Simulation summary

Q: What does PBEsol give for Rb2MgPo2 (Ibam)?
A: The conventional cell volume (Z = 4) is 853.1 Å³ and the volume per atom is 42.66 Å³.

Q: What does PBE give for SrSnS₃ (R3m, #160)?
A: The conventional cell volume (hexagonal axes, Z = 3) is 370.8 Å³.

Task: estimate the SevenNet-l3i5+D3(BJ) (machine-learned potential) result for ordered In₂Te₂.₅S₀.₅ (Cm, #8).
Answer: conventional cell volume (20 atoms) 680.4 Å³

Task: estimate the r2SCAN result for Mn₃NiGe₃ (Pnma, #62).
Answer: conventional cell volume 426.2 Å³, number of formula units Z 4 and volume per atom 15.22 Å³

Task: estimate the r2SCAN result for Ba₃Si₂Se₂ (P2₁/m, #11).
Answer: conventional cell volume (28 atoms) 974.7 Å³

Q: What does PBE give for HfMoN₂ (P-3m1, #164)?
A: The conventional cell volume is 44.11 Å³, the number of formula units Z is 1 and the volume per atom is 11.03 Å³.

Task: estimate the SCAN result for ZnYAl₄ (P-3m1, #164).
Answer: conventional cell volume (12 atoms) 223.0 Å³ and volume per atom 18.59 Å³

Task: estimate the r2SCAN result for ScCoB₂ (Pnma, #62).
Answer: conventional cell volume (16 atoms) 160.3 Å³

Q: What does PET-OMAD-S (machine-learned potential) give for Heusler TiRu₂Al?
A: The conventional cell volume (16 atoms) is 218.0 Å³.

Q: What does PBEsol give for MnFe3Pt2Co2 (Pmmm)?
A: The conventional cell volume is 98.81 Å³ and the number of atoms in the cell is 8.

Q: What does SevenNet-l3i5 (machine-learned potential) give for ZnB2O4 (Cccm)?
A: The conventional cell volume is 239.9 Å³ and the number of formula units Z is 4.

Q: What does r2SCAN give for CsK4 (C2/m)?
A: The conventional cell volume is 843.4 Å³ and the number of formula units Z is 2.

Task: estimate the PBEsol result for AlGaO₃ (Pm, #6).
Answer: conventional cell volume 96.84 Å³ and number of formula units Z 2

Task: estimate the r2SCAN result for Co₂GaGe (Fm-3m, #225).
Answer: conventional cell volume 188.5 Å³ and number of formula units Z 4

Q: What does r2SCAN give for Li₂PdAg₂ (R-3m, #166)?
A: The conventional cell volume (hexagonal axes) is 231.4 Å³ and the number of formula units Z is 3.

Task: estimate the PBEsol result for Co₄GaGe₃ (R3, #146).
Answer: conventional cell volume (hexagonal axes, Z = 3) 285.3 Å³ and volume per atom 11.89 Å³

Q: What does optPBE-vdW give for La₆IrTe₂ (P-62m, #189)?
A: The conventional cell volume is 281.0 Å³ and the number of atoms in the cell is 9.

Task: estimate the r2SCAN+rVV10 result for Rb₃Ca₂SnCl₉ (P-3m1, #164).
Answer: conventional cell volume (15 atoms) 472.0 Å³

Task: estimate the r2SCANh result for Hf2AlN MAX phase (P63/mmc).
Answer: conventional cell volume 124.7 Å³ and number of formula units Z 2

Q: What does r2SCAN give for NaBa₂CuO₄ (P4/mmm, #123)?
A: The conventional cell volume (Z = 1) is 127.4 Å³.

Task: estimate the LDA result for AuBiNCl (R3m, #160).
Answer: conventional cell volume (hexagonal axes, Z = 3) 224.9 Å³

Task: estimate the PBEsol result for SnHf₂SiO₈ (Imm2, #44).
Answer: conventional cell volume 268.0 Å³ and number of formula units Z 2

Task: estimate the rVV10 result for C₂₆H₁₇F₂NO₄ (P-1, #2).
Answer: conventional cell volume (Z = 2) 969.1 Å³

Task: estimate the r2SCAN result for V₂W₅Mo (Pbam, #55).
Answer: conventional cell volume 243.2 Å³ and number of formula units Z 2